First-principles data

YSbV2O8 [I-4m2] was studied in DFT-PBEsol, where its lowest ω_opt(Γ) (< 0 if imaginary) equals -47.27 cm-1, its mean electronic dielectric constant ε∞ equals 5.674, its n∞ (orientational average) equals 2.382 and its Δn (ne − no) equals 0.356.
Within DFT-r2SCAN, Al3 Fe1 Ir2 [P4/mmm] is found to have a lowest ω_opt(Γ) (< 0 if imaginary) of 101.0 cm-1.
Within DFT-PBEsol, P2 Zn1 Zr6 [P-62m] is found to have a lowest ω_opt(Γ) (< 0 if imaginary) of 103.3 cm-1, a phonon resistivity ρph perpendicular to c at room temperature of 83.88 μΩ·cm, a c-axis resistivity due to electron-phonon scattering at room temperature of 38.95 μΩ·cm, an electron-phonon interaction constant lambda of 0.427 and an electron mean free path λ (300 K) of 3.602 nm.
Within DFT-HSE06, chalcopyrite silver indium telluride is found to have a lowest ω_opt(Γ) (< 0 if imaginary) of 32.34 cm-1.
stannite copper cadmium germanium selenide (-3.6% equibiaxial strain in (001)) was studied in DFT-PBEsol, where its lowest ω_opt(Γ) (< 0 if imaginary) equals 42.96 cm-1.
Sr2AuAs [Fm-3m] (on the lattice of Ca2AuAs) was studied in DFT-PBEsol, where its lowest ω_opt(Γ) (< 0 if imaginary) equals 86.97 cm-1.
L12 TiAl3 [Pm-3m] was studied in EAM (force field), where its lowest ω_opt(Γ) (< 0 if imaginary) equals 230.9 cm-1.
Within DFT-PBEsol, Ag1 Cr1 Te2 [R-3m] is found to have a lowest ω_opt(Γ) (< 0 if imaginary) of 43.69 cm-1.
Within DFT (LDA), Ac1 Cs1 O2 [P63/mmc] is found to have a lowest ω_opt(Γ) (< 0 if imaginary) of 26.03 cm-1, a mean electronic dielectric constant ε∞ of 4.140, a n∞ (orientational average) of 2.035 and a Δn (ne − no) of -0.064.
Within PET-OMat-S (machine-learned potential), Al1 Cu4 In1 Sc6 [I4/mmm] is found to have a lowest ω_opt(Γ) (< 0 if imaginary) of 29.16 cm-1.
VWCu2 [Cmmm] was studied in SevenNet-0 (machine-learned potential), where its lowest ω_opt(Γ) (< 0 if imaginary) equals 57.36 cm-1.
Within DFT-r2SCAN, O7 Si2 Sr1 Ti1 [Cmcm] is found to have a lowest ω_opt(Γ) (< 0 if imaginary) of 72.92 cm-1, a mean electronic dielectric constant ε∞ of 3.081 and a n∞ (orientational average) of 1.755.
Within DFT-r2SCAN, Hf1 S4 Sn1 [I-4] is found to have a lowest ω_opt(Γ) (< 0 if imaginary) of 71.37 cm-1, an average lattice thermal conductivity at room temperature of 1.276 W/(m·K), a κ_lat ⊥ c at room temperature of 1.043 W/(m·K), a c-axis lattice thermal conductivity at room temperature of 1.744 W/(m·K) and an isotropic average of the lattice thermal conductivity tensor at room temperature in the absence of isotopic disorder of 1.280 W/(m·K).
Within DFT-PBEsol, C1 Pb1 Si1 [Cm] is found to have a lowest ω_opt(Γ) (< 0 if imaginary) of -32.63 cm-1.
In2GaP3 [I-4m2] (-2.25% biaxial strain in the (001) plane) was studied in DFT-PBEsol, where its lowest ω_opt(Γ) (< 0 if imaginary) equals 59.04 cm-1, its average lattice thermal conductivity at room temperature equals 36.73 W/(m·K), its κ_lat ⊥ c at room temperature equals 39.93 W/(m·K) and its isotropic average of the lattice thermal conductivity tensor at room temperature in the absence of isotopic disorder equals 37.58 W/(m·K).